Computed values

With r2SCAN+rVV10, we obtain for C9H7NO4Zn (space group C2/c) a single-crystal elastic constant C44 of 11.0 GPa, a single-crystal elastic constant C55 of 7.3 GPa, a single-crystal elastic constant C66 of 32.9 GPa, a single-crystal elastic constant C15 of 6.0 GPa, a single-crystal elastic constant C25 of -6.2 GPa and a single-crystal elastic constant C35 of -3.1 GPa.
With r2SCAN shifted to the HSE06 gap, we obtain for BaAgScS3 (space group Pnma) a long-wavelength refractive index of 2.49, an electronic dielectric constant of 6.22, an optical constant n at 589 nm of 2.71, a static electronic birefringence of 0.081, a birefringence at 589 nm of 0.141 and a direct absorption onset at α = 1 μm⁻¹ of 2.58 eV.
Calculations on PbB₂SiO₆ (space group R3̄, #148) with r²SCAN yield a lowest zone-center optical phonon frequency (negative if imaginary) of 94.88 cm⁻¹, a one-third of the trace of the high-frequency dielectric tensor of 3.657, a long-wavelength index of refraction (isotropic average) of 1.912 and a double refraction (ne − no) of -0.042.
Calculations on niobium oxide dibromide (space group P1̄, #2) with HSE12s yield a calculated Eg^dir of 1.954 eV.